First-principles data

- pyrochlore Gd2Zr2O7: r2SCAN with the gap of HSE06, with independent particles film extinction coefficient at 248 nm 0.00, film n at 248 nm 2.40